Calculated properties

ZnMn3O7 in R-3, at 300 K
functional: r2SCAN+U
median group velocity of heat-carrying phonons along the direction of lowest thermal conductivity: 3.0 km/s
median relaxation time τ of the heat carriers in the most thermally resistive direction: 77 ps

monoclinic Cl$_3$Y in C2/m, monoclinic, temperature: 300 K
functional: r2SCAN+rVV10
median group velocity of heat-carrying phonons along the direction of lowest thermal conductivity: 0.98 km/s
median relaxation time τ of the heat carriers in the most thermally resistive direction: 7.0 ps

orthorhombic SSi in Cmc2$_1$, orthorhombic, temperature: 600 K
functional: r2SCAN+rVV10
median heat-carrier speed in the most thermally conductive direction: 3.8 km/s
median phonon lifetime (heat-carrying modes, κ$_{max}$ direction): 2.6 ps

monoclinic CeK$_3$Se$_6$Y$_2$ in C2/m, monoclinic, temperature: 600 K
functional: r2SCAN+rVV10
median heat-carrier speed in the most thermally conductive direction: 1.5 km/s
median phonon lifetime (heat-carrying modes, κ$_{max}$ direction): 5.1 ps

monoclinic O$_8$Sn$_3$Zn$_2$ in C2/m, monoclinic, temperature: 600 K
functional: DFT-r2SCAN
median heat-carrier speed in the most thermally conductive direction: 2.7 km/s
median phonon lifetime (heat-carrying modes, κ$_{max}$ direction): 18 ps

trigonal CCe$_2$N$_4$ in P-3m1, trigonal, temperature: 300 K
functional: DFT-r2SCAN
median heat-carrier speed in the most thermally conductive direction: 2.3 km/s

orthorhombic CoCs$_2$O$_4$Si in Cmc2$_1$, orthorhombic, temperature: 300 K
functional: r2SCAN+U
median heat-carrier speed in the most thermally conductive direction: 1.6 km/s
median phonon lifetime (heat-carrying modes, κ$_{max}$ direction): 6.4 ps

SrSnTeO6 in P312, at 600 K
functional: DFT-r2SCAN
median heat-carrier speed in the most thermally conductive direction: 2.3 km/s
median phonon lifetime (heat-carrying modes, κ$_{max}$ direction): 6.4 ps

tetragonal AsBeLi in P4/nmm, tetragonal, temperature: 300 K
functional: DFT-r2SCAN
median heat-carrier speed in the most thermally conductive direction: 2.6 km/s
median phonon lifetime (heat-carrying modes, κ$_{max}$ direction): 5.4 ps

trigonal CaGeO$_6$Se in P-31c, trigonal, temperature: 300 K
functional: DFT-r2SCAN
median group velocity of heat-carrying phonons along the direction of lowest thermal conductivity: 2.3 km/s
median relaxation time τ of the heat carriers in the most thermally resistive direction: 13 ps

CrMo2Se4S2 in Pc, at 600 K
functional: r2SCAN+rVV10
median heat-carrier speed in the most thermally conductive direction: 2.7 km/s
median phonon lifetime (heat-carrying modes, κ$_{max}$ direction): 14 ps

MnSeS in R3m, at 300 K
functional: r2SCAN+rVV10
median group velocity of heat-carrying phonons along the direction of lowest thermal conductivity: 1.4 km/s
median relaxation time τ of the heat carriers in the most thermally resistive direction: 39 ps